Calculated properties

Calculations on HfTiVN₃ [P3m1, no. 156] with r2SCAN yield a unit-cell volume (Z = 1) of 59.76 Å³.